Simulation summary

Formula & Symmetry & Method & Resistivity temperature coefficient α at room temperature [% per K] & Electrical resistivity at 77 K [μΩ-cm] & Lowest 8 nm nanowire resistivity among the three axes at room temperature [μΩ-cm] & Current-weighted MFP at room temperature [nm] & Drude momentum relaxation time at room temperature [fs] & κ$_e$ (Wiedemann–Franz, 300 K) [W/(m K)] \\
\hline
Rh$_3$Si$_4$ & Pnma & GGA-PBEsol & 0.38 & 4.3 & 24 & 11 & 17 & 25 \\
LaLiGe$_2$ & Pnma & r²SCAN & 0.36 & 14 & 72 & 5.9 & 14 & 8.8 \\
ZnBa$_2$ & I4/mmm & r²SCAN & 0.34 & 10 & 55 & 4.6 & 8.6 & 16 \\
ThCr2Si2-type Ir$_2$YSi$_2$ & - & PBEsol+SOC & 0.38 & 2.7 & 21 & 9.7 & 14 & 39 \\
Heusler SnNi$_2$Sc & Fm$\bar{3}$m & PBEsol+SOC & 0.35 & 8.0 & 51 & 3.4 & 7.7 & 18 \\
Nd₂RhSi₃ & P6/mmm, #191 & r²SCAN & 0.37 & 6.9 & 76 & 7.1 & 11 & 16 \\
Ir$_7$Ca$_4$Sb$_6$ & Im$\bar{3}$m & r²SCAN & 0.35 & 18 & 140 & 4.6 & 13 & 7.6 \\